| Formula | Symmetry | Functional | Result |
|---|---|---|---|
| monoclinic C₆H₁₅ClN₂O | P2₁ | r²SCAN+rVV10 | absolute value of eQV_zz/h at the chlorine nucleus 6.66 MHz; highest NQR transition frequency for Cl 3.43 MHz |
| tetragonal AlGa₂Sc₂ | P4/mbm | r²SCAN | absolute value of eQV_zz/h at the gallium nucleus 27.6 MHz; highest NQR transition frequency for Ga 14.5 MHz; zz component of the Al electric-field-gradient tensor in its principal axis system 0.08 ×10²¹ V/m²; Al-site field-gradient asymmetry parameter 0.00; absolute value of eQV_zz/h at the aluminum nucleus 0.266 MHz; highest NQR transition frequency for Al 0.080 MHz |
| monoclinic MnLuF₅ | C2/c | r²SCAN+U | absolute value of eQV_zz/h at the manganese nucleus 52.1 MHz; highest NQR transition frequency for Mn 15.5 MHz |
| hexagonal AlCaGe | P6̄m2 | r²SCAN | absolute value of eQV_zz/h at the aluminum nucleus 1.71 MHz; highest NQR transition frequency for Al 0.512 MHz; zz component of the Ge electric-field-gradient tensor in its principal axis system -0.33 ×10²¹ V/m²; Ge-site field-gradient asymmetry parameter 0.00; absolute value of eQV_zz/h at the germanium nucleus 1.54 MHz; highest NQR transition frequency for Ge 0.257 MHz |
| double perovskite TiMgLa₂O₆ | - | r²SCAN | absolute value of eQV_zz/h at the magnesium nucleus 0.609 MHz; highest NQR transition frequency for Mg 0.165 MHz; zz component of the Ti electric-field-gradient tensor in its principal axis system -0.64 ×10²¹ V/m²; Ti-site field-gradient asymmetry parameter 0.62; absolute value of eQV_zz/h at the titanium nucleus 3.82 MHz; highest NQR transition frequency for Ti 0.785 MHz |
| hexagonal Al₃Cu₂FeTi₃ | P6̄2m | r²SCAN | absolute value of eQV_zz/h at the aluminum nucleus 4.94 MHz; highest NQR transition frequency for Al 1.41 MHz |
| triclinic RuSrF₆ | P1̄ | r²SCAN | absolute value of eQV_zz/h at the ruthenium nucleus 248 MHz; highest NQR transition frequency for Ru 74.3 MHz |
| Hf2Ni2Pd | P4/mbm | r²SCAN | absolute value of eQV_zz/h at the nickel nucleus 31.4 MHz; highest NQR transition frequency for Ni 15.7 MHz; zz component of the Pd electric-field-gradient tensor in its principal axis system 10.7 ×10²¹ V/m²; Pd-site field-gradient asymmetry parameter 0.00; absolute value of eQV_zz/h at the palladium nucleus 171 MHz; highest NQR transition frequency for Pd 51.2 MHz |
| tetragonal Nb₂La₂Ge₂N | I4/mmm | r²SCAN | absolute value of eQV_zz/h at the nitrogen nucleus 2.00 MHz; highest NQR transition frequency for N 1.50 MHz |
| monoclinic CrBaTeO₆ | C2 | r²SCAN | absolute value of eQV_zz/h at the chromium nucleus 28.2 MHz; highest NQR transition frequency for Cr 14.1 MHz; zz component of the Te electric-field-gradient tensor in its principal axis system 10.1 ×10²¹ V/m²; Te-site field-gradient asymmetry parameter 0.10 |
| PdGeRuO6 | P42nm | r²SCAN | absolute value of eQV_zz/h at the ruthenium nucleus 168 MHz; highest NQR transition frequency for Ru 50.2 MHz |
| monoclinic C₁₆H₁₈Br₂N₂Zn | P2₁/m | r²SCAN+rVV10 | absolute value of eQV_zz/h at the bromine nucleus 185 MHz; highest NQR transition frequency for Br 92.5 MHz |
| monoclinic GaBeCuSe₃ | Cm | r²SCAN | absolute value of eQV_zz/h at the beryllium nucleus 0.174 MHz; highest NQR transition frequency for Be 0.099 MHz; zz component of the Ga electric-field-gradient tensor in its principal axis system -3.18 ×10²¹ V/m²; Ga-site field-gradient asymmetry parameter 0.74; absolute value of eQV_zz/h at the gallium nucleus 13.1 MHz; highest NQR transition frequency for Ga 7.15 MHz |
| hexagonal NbCuS₂ | P6₃/mmc | r²SCAN | absolute value of eQV_zz/h at the niobium nucleus 37.9 MHz; highest NQR transition frequency for Nb 6.32 MHz; zz component of the S electric-field-gradient tensor in its principal axis system 2.23 ×10²¹ V/m²; S-site field-gradient asymmetry parameter 0.00; absolute value of eQV_zz/h at the sulfur nucleus 3.75 MHz; highest NQR transition frequency for S 1.87 MHz |
| tetragonal InPdRhMn | I4̄m2 | r²SCAN | absolute value of eQV_zz/h at the indium nucleus 33.2 MHz; highest NQR transition frequency for In 5.53 MHz |
| trigonal NiBiTeO₆ | P3̄1c | r²SCAN+U | absolute value of eQV_zz/h at the nickel nucleus 0.329 MHz; highest NQR transition frequency for Ni 0.164 MHz; zz component of the Te electric-field-gradient tensor in its principal axis system 2.80 ×10²¹ V/m²; Te-site field-gradient asymmetry parameter 0.00; zz component of the O electric-field-gradient tensor in its principal axis system -11.5 ×10²¹ V/m²; O-site field-gradient asymmetry parameter 0.60 |
| monoclinic AlLiP₂Se₆ | C2 | r²SCAN+rVV10 | absolute value of eQV_zz/h at the aluminum nucleus 1.42 MHz; highest NQR transition frequency for Al 0.420 MHz; zz component of the P electric-field-gradient tensor in its principal axis system -0.149 ×10²¹ V/m²; P-site field-gradient asymmetry parameter 0.62 |
| rhombohedral MoTa₄Se₉S | R3m | r²SCAN+rVV10 | absolute value of eQV_zz/h at the sulfur nucleus 5.00 MHz; highest NQR transition frequency for S 2.50 MHz |
| Sr2MgPt3Si4 | P-4m2 | r²SCAN | absolute value of eQV_zz/h at the magnesium nucleus 1.29 MHz; highest NQR transition frequency for Mg 0.387 MHz |
| orthorhombic ScAsS₃ | Pnma | r²SCAN+rVV10 | absolute value of eQV_zz/h at the arsenic nucleus 103 MHz; highest NQR transition frequency for As 51.6 MHz |
| rhombohedral MnZnTe₂ | R3m | r²SCAN+rVV10 | absolute value of eQV_zz/h at the manganese nucleus 2.63 MHz; highest NQR transition frequency for Mn 0.787 MHz |
| Zr5SbAs2 | I4/mcm | r²SCAN | absolute value of eQV_zz/h at the arsenic nucleus 46.0 MHz; highest NQR transition frequency for As 24.0 MHz |
| Ta2V3Fe | R-3m | r²SCAN | absolute value of eQV_zz/h at the vanadium nucleus 1.66 MHz; highest NQR transition frequency for V 0.350 MHz; zz component of the Fe electric-field-gradient tensor in its principal axis system -1.25 ×10²¹ V/m²; Fe-site field-gradient asymmetry parameter 0.00 |
| Mg30ZnCoO32 | P4/mmm | r²SCAN+U | absolute value of eQV_zz/h at the cobalt nucleus 108 MHz; highest NQR transition frequency for Co 23.1 MHz |
| monoclinic ScRbGeSe₃ | P2₁/m | r²SCAN+rVV10 | absolute value of eQV_zz/h at the scandium nucleus 1.54 MHz; highest NQR transition frequency for Sc 0.318 MHz; zz component of the Ge electric-field-gradient tensor in its principal axis system -7.79 ×10²¹ V/m²; Ge-site field-gradient asymmetry parameter 0.35; absolute value of eQV_zz/h at the germanium nucleus 36.9 MHz; highest NQR transition frequency for Ge 6.09 MHz |
| cubic NiCoTi₄ | F4̄3m | r²SCAN | absolute value of eQV_zz/h at the nickel nucleus 6.36 MHz; highest NQR transition frequency for Ni 3.18 MHz |
| tetragonal Ir₂ZrMg | P4/mmm | r²SCAN | absolute value of eQV_zz/h at the zirconium nucleus 10.5 MHz; highest NQR transition frequency for Zr 3.16 MHz |
| tetragonal Ga₂In₂Zn | P4/mbm | r²SCAN | absolute value of eQV_zz/h at the indium nucleus 81.6 MHz; highest NQR transition frequency for In 13.6 MHz; zz component of the Ga electric-field-gradient tensor in its principal axis system 5.10 ×10²¹ V/m²; Ga-site field-gradient asymmetry parameter 0.10; absolute value of eQV_zz/h at the gallium nucleus 21.1 MHz; highest NQR transition frequency for Ga 10.6 MHz |
| hexagonal Ir₆CoCr | P6̄m2 | r²SCAN | absolute value of eQV_zz/h at the cobalt nucleus 1.98 MHz |
| orthorhombic GaPd₃La | Imma | r²SCAN | absolute value of eQV_zz/h at the gallium nucleus 40.8 MHz; highest NQR transition frequency for Ga 20.4 MHz |
| monoclinic KMnS₂O₈ | C2/m | r²SCAN+U | absolute value of eQV_zz/h at the manganese nucleus 47.7 MHz; highest NQR transition frequency for Mn 14.3 MHz; zz component of the S electric-field-gradient tensor in its principal axis system -3.43 ×10²¹ V/m²; S-site field-gradient asymmetry parameter 0.50; absolute value of eQV_zz/h at the sulfur nucleus 5.76 MHz; highest NQR transition frequency for S 3.00 MHz |
| monoclinic C₁₈H₁₆FNO | P2₁ | r²SCAN+rVV10 | absolute value of eQV_zz/h at the nitrogen nucleus 6.75 MHz; highest NQR transition frequency for N 6.21 MHz; zz component of the F electric-field-gradient tensor in its principal axis system 27.4 ×10²¹ V/m²; F-site field-gradient asymmetry parameter 0.16 |